First-principles data

Ta5Mn4Co [P4/mmm] by MACE-MPA-0 (machine-learned potential) => cell volume (10 atoms) 142.8 Å³
CoGaAl [I4/mmm] by r²SCAN => cell volume 177.2 Å³, number of formula units Z 4, volume per atom 14.77 Å³
Al4Pt2RhRu [P4mm, No. 99] by GGA-PBEsol => cell volume 109.5 Å³, number of atoms in the cell 8
ZnBe2S2Se [Cmc21, No. 36] by GGA-PBEsol => cell volume (24 atoms) 398.0 Å³
ScRbTe2 [R-3m, No. 166] by GGA-PBEsol => cell volume (hexagonal axes, 12 atoms) 393.5 Å³
CoRuSi2 [P4/mmm, No. 123] by SevenNet-l3i5 (machine-learned potential) => cell volume 48.35 Å³, number of formula units Z 1
LiAuH2 [R-3m] by optB88-vdW => cell volume (hexagonal axes) 128.1 Å³, number of atoms in the cell 12, volume per atom 10.68 Å³
wurtzite GaAs [P63mc] by DFT-LDA => cell volume 89.25 Å³, number of atoms in the cell 4
CdMgTe2 [P-4m2, No. 115] by SevenNet-l3i5 (machine-learned potential) => cell volume 141.6 Å³, number of atoms in the cell 4, volume per atom 35.41 Å³
ZrO2 [Pca21, No. 29] by GGA-PBE => cell volume (12 atoms) 139.2 Å³
Ti3C2Ge [P63/mmc, No. 194] by DFT-LDA => cell volume 140.4 Å³, number of formula units Z 2
Ta16Au3Ge3C8 [Imm2] by r²SCAN => cell volume (60 atoms) 878.4 Å³, volume per atom 14.64 Å³
In3AsS3 [P21/m, No. 11] by GGA-PBEsol => cell volume (14 atoms) 319.0 Å³
CoAl [R-3m] by DFT-LDA (remark: doubtful) => cell volume (hexagonal axes) 68.93 Å³, number of atoms in the cell 6, volume per atom 11.49 Å³
Al4Mg3 [R-3m, No. 166] by r²SCAN => cell volume (hexagonal axes) 404.5 Å³, number of formula units Z 3, volume per atom 19.26 Å³
CaSr2BaO4 [Cmmm, No. 65] by rigid-ion Morse (force field) => cell volume (16 atoms) 270.2 Å³
Cu2ThAs2 [Pnma, No. 62] by r²SCAN => cell volume 375.6 Å³, number of atoms in the cell 20
Fe3V3Ta6B2 [Imm2, No. 44] by GGA-PBE => cell volume (Z = 4) 787.4 Å³
BiCd2Li [P4/mmm, No. 123] by r²SCAN => cell volume (Z = 1) 91.84 Å³
Zr3Ti2NbN6 [P3m1] by r²SCAN => cell volume 131.7 Å³, number of atoms in the cell 12
Ti3Mn2GeO12 [C2/m, No. 12] by r2SCAN+U => cell volume 356.0 Å³, number of formula units Z 2
Y4Ir7Sn6 [Im-3m] by r²SCAN => cell volume 665.4 Å³, number of atoms in the cell 34
MgNaBO3 [C2/c, No. 15] by GGA-PBE => cell volume 248.2 Å³, number of formula units Z 4, volume per atom 10.34 Å³
MAX-phase SnHf2N by GGA-PBEsol => cell volume 130.4 Å³, number of atoms in the cell 8
InAl3AsBi3 [R3m] by PET-OMAD-S (machine-learned potential) => cell volume (hexagonal axes) 740.3 Å³, number of atoms in the cell 24
In5CuNi6 [Pmm2, No. 25] by GGA-PBEsol => cell volume (12 atoms) 193.4 Å³
body-centered tetragonal In by MACE-MPA-0 (machine-learned potential) (remark: doubtful: it relaxed to a cell whose proportions differ from the given one's by over 8%) => cell volume 54.44 Å³, number of atoms in the cell 2
InTl2Pd2 [P-3m1, No. 164] by r²SCAN => cell volume 107.6 Å³, number of formula units Z 1
La2C [P4/mmm, No. 123] by WC => cell volume (Z = 1) 75.72 Å³
GaAlSb2 [P-4m2] by GGA-PBE => cell volume 121.0 Å³, number of formula units Z 1, volume per atom 30.26 Å³
L12 HfPt3 [Pm-3m] by GGA-PBEsol => cell volume 63.32 Å³, number of atoms in the cell 4, volume per atom 15.83 Å³
Cs2InAlBr4Cl2 [I4/mmm] by SevenNet-0+D3(BJ) (machine-learned potential) => cell volume 678.9 Å³, number of formula units Z 2